Computed values

Task: estimate the r²SCAN+U result for VLaO3 [P21/c, No. 14].
Answer: elastic constant (C55) 86.7 GPa